Crystal & Space group & System & Method & Remark & Result \\
\hline
K$_2$Li$_2$SnTe$_4$ & Fmm2, No. 42 & (110) facet, thickness t = 17.3 Å & HSE06 & - & surface ionization potential (IP) 5.9 eV \\
Sr$_5$Ga$_6$O$_{14}$ & P2$_1$/c, No. 14 & dysprosium replacing strontium (DySr), Wyck. 4e, frac. coords [0.16, 0.09, 0.47] & r²SCAN with HSE06 band edges & - & number of unpaired electrons outside 4f shells in charge state +1 0.00; number of unpaired electrons outside 4f shells in charge state 0 1; number of unpaired electrons outside 4f shells in charge state -1 0.00 \\
Ba$_8$Rh$_2$Au$_3$ & C2/m, No. 12 & neutral gold monovacancy (VAu), 2a site (0, 0, 0), Au-rich conditions & r2SCAN & - & formation energy E$_f$ 1.0 eV \\
Sn$_3$Ge$_5$ & Pmm2, No. 25 & - & SevenNet-l3i5 (machine-learned potential) & - & formation energy per atom 0.0 eV/atom \\
Ba$_2$Au$_2$CoO$_2$Se$_2$ & I4/mmm, No. 139 & at the lattice parameters of Ba$_2$Ag$_2$CoO$_2$Se$_2$ & r2SCAN & doubtful: a control may not isolate what it is meant to, or may not be quite as described; without LO-TO splitting & ω$_{max}$(Γ) 364 cm-1 \\
MoTaNbC$_3$ & P-3m1, No. 164 & - & PBEsol & - & lowest zone-centre optic mode frequency (negative when imaginary) 78.55 cm-1 \\
amorphous 64.5TiO$_2$–21.5SiO$_2$–7.5La$_2$O$_3$–6.5HfO$_2$ (mol%) & - & - & r²SCAN+rVV10 & a learned potential made the glass & specific heat capacity in the harmonic approximation at 100 K 0.207 J/g·K; specific heat capacity in the harmonic approximation at 150 K 0.325 J/g·K; specific heat capacity in the harmonic approximation at 200 K 0.418 J/g·K; specific heat capacity in the harmonic approximation at 250 K 0.490 J/g·K; specific heat capacity in the harmonic approximation at 300 K 0.546 J/g·K; specific heat capacity in the harmonic approximation at 400 K 0.620 J/g·K \\
Ca3Te2Se & P-3m1 & - & r²SCAN+rVV10 & - & elastic constant C$_{11}$ 82.4 GPa; elastic constant C$_{12}$ 23.0 GPa; elastic constant C$_{13}$ 29.8 GPa; elastic constant C$_{33}$ 76.0 GPa; elastic constant C$_{44}$ 37.3 GPa; elastic constant C$_{14}$ 9.2 GPa \\
In$_2$SeS & Pmn2$_1$, No. 31 & - & MACE-MPA-0 (machine-learned potential) & - & V/N 27 A^3/atom \\
Ba$_5$ZrN$_4$F$_2$ & Amm2, No. 38 & holes & r²SCAN + spin-orbit coupling & The undoped crystal's own electrons and holes change the coefficient by 10 μV/K or more up to 10¹⁸ per cm³ at 900 K, and the second set's often at heavier doping and lower temperature too. Those values hang on the gap, and on giving electrons and holes the same relaxation time. r2SCAN usually makes a gap too narrow. HSE06 gives these bands a gap of 1.81 eV & maximum PF/τ at 300 K 8.9 ×10¹⁰ W/(m K² s); maximum PF/τ at 600 K 23 ×10¹⁰ W/(m K² s); maximum PF/τ at 900 K 31 ×10¹⁰ W/(m K² s) \\
Ba$_2$Sr$_3$Sb$_4$ & P2$_1$/c, No. 14 & - & r²SCAN+rVV10 & - & elastic constant C$_{11}$ 54.2 GPa; elastic constant C$_{12}$ 17.1 GPa; elastic constant C$_{13}$ 22.0 GPa; elastic constant C$_{22}$ 65.5 GPa; elastic constant C$_{23}$ 24.2 GPa; elastic constant C$_{33}$ 69.2 GPa \\
GeSi$_3$ & P-4m2, No. 115 & indium replacing germanium (InGe), growth conditions giving the lowest defect formation energy & r²SCAN with HSE06 band edges & - & formation energy for E$_F$ in the middle of the band gap 1.26 eV \\